Calculated properties

MnP-type palladium monosilicide in Pnma by SCAN+rVV10 → unit cell volume (8 atoms) 115.8 Å³